Crystal	Space group	Functional	Result
Sr16Ti12O39	P1	r²SCAN+U	NN Ti–O separation 1.77 Å; NN Sr–O separation 2.46 Å
C2H7BF4N4O	P21/c	r²SCAN+rVV10	NN H–N separation 1.01 Å; NN C–O separation 1.24 Å; NN C–N separation 1.32 Å; NN B–F separation 1.38 Å
Rb3FeCl5	I422	r²SCAN+U+rVV10	NN Fe–Cl separation 2.30 Å; NN Rb–Cl separation 3.20 Å
AgGeSiP3	Cm	r²SCAN	NN Si–P separation 2.19 Å; NN Ge–P separation 2.28 Å; NN Ag–P separation 2.46 Å
Li4AgI5	P3m1	r²SCAN+rVV10	NN Li–I separation 2.74 Å; NN Ag–I separation 2.81 Å
Tl2HCl3	P-1	r²SCAN+rVV10	NN H–Cl separation 1.40 Å; NN Tl–Cl separation 3.00 Å
C13H13NO3	P21	r²SCAN+rVV10	NN C–H separation 1.08 Å; NN C–O separation 1.23 Å; shortest C–C bond length 1.34 Å; NN C–N separation 1.38 Å
KGaSb4	Pnma	r²SCAN+rVV10	NN Ga–Sb separation 2.66 Å; shortest Sb–Sb bond length 2.84 Å; NN K–Sb separation 3.60 Å
VCr2Fe	F-43m	r²SCAN	shortest Cr–Cr bond length 2.56 Å; NN Cr–Fe separation 2.56 Å; NN V–Cr separation 2.56 Å
Mg8Ag6Zn	R-3	r²SCAN	NN Ag–Zn separation 2.69 Å; NN Mg–Ag separation 2.79 Å
La3Co3In	Cmcm	r²SCAN	shortest Co–Co bond length 2.25 Å; NN Co–In separation 2.79 Å; NN La–Co separation 2.96 Å
Sc5Ru6Si	Immm	r²SCAN	NN Ru–Si separation 2.62 Å; NN Sc–Ru separation 2.63 Å
Ti3Mo2Si3	Amm2	r²SCAN	NN Mo–Si separation 2.51 Å; shortest Ti–Ti bond length 2.51 Å; NN Ti–Si separation 2.55 Å
CaAg3F6	Cmmm	r²SCAN	NN Ag–F separation 2.09 Å; NN Ca–F separation 2.31 Å
YMg2Pt9	P4/mmm	r²SCAN	NN Mg–Pt separation 2.76 Å; shortest Pt–Pt bond length 2.77 Å; NN Y–Pt separation 2.82 Å
Ti12In3Ge	Pmmm	r²SCAN	shortest Ti–Ti bond length 2.52 Å; NN Ti–Ge separation 2.81 Å; NN Ti–In separation 2.90 Å
Y2O3	P21/m	r²SCAN	NN Y–O separation 2.20 Å
Rb3GeS3	C2/m	r²SCAN+rVV10	NN Ge–S separation 2.23 Å; NN Rb–S separation 3.26 Å
Star-of-David 1T-TaSe2	P-1	r²SCAN+rVV10	NN Ta–Se separation 2.46 Å
La2Ag3In4Al	P-4m2	r²SCAN	NN Ag–In separation 2.66 Å; NN In–Al separation 2.77 Å; NN La–In separation 3.47 Å
Tl3TbAc2Te6	C2/m	r²SCAN+rVV10	NN Tb–Te separation 3.12 Å; NN Ac–Te separation 3.31 Å; NN Tl–Te separation 3.43 Å
Y4PtGa12	Im-3m	r²SCAN	NN Pt–Ga separation 2.56 Å; shortest Ga–Ga bond length 2.75 Å; NN Y–Ga separation 3.03 Å
Ba2TiSe2S2	I4/mmm	r²SCAN+rVV10	NN Ti–S separation 2.39 Å; NN Ti–Se separation 2.62 Å; NN Ba–Se separation 3.25 Å
C23H13Cl2NO	P-1	r²SCAN+rVV10	NN H–O separation 1.03 Å; NN C–H separation 1.08 Å; NN C–N separation 1.29 Å; NN C–O separation 1.33 Å; shortest C–C bond length 1.36 Å; NN C–Cl separation 1.73 Å
RaPa4O10	I4/mmm	r²SCAN	NN Pa–O separation 2.21 Å; NN Ra–O separation 2.77 Å
BaNi2Cu	R-3m	r²SCAN	NN Ni–Cu separation 2.41 Å; NN Ba–Ni separation 2.83 Å
Nb5AlSb2	I4/mcm	r²SCAN	shortest Al–Al bond length 2.62 Å; shortest Nb–Nb bond length 2.62 Å; NN Nb–Al separation 2.78 Å; NN Nb–Sb separation 2.80 Å
Cs2NaAuF6	I4/mmm	r²SCAN	NN Au–F separation 1.94 Å; NN Na–F separation 2.20 Å; NN Cs–F separation 3.04 Å
Ni8PtGe2	Immm	r²SCAN	NN Ni–Ge separation 2.37 Å; shortest Ni–Ni bond length 2.46 Å; NN Ni–Pt separation 2.50 Å
WMo	C2/m	r²SCAN	shortest Mo–Mo bond length 2.73 Å; NN W–Mo separation 2.74 Å
Ca2IrAl3	R-3m	r²SCAN	NN Ir–Al separation 2.72 Å; NN Ca–Al separation 3.16 Å
Hf2AgIn	P4/mmm	r²SCAN	NN Hf–Ag separation 2.98 Å; shortest In–In bond length 3.10 Å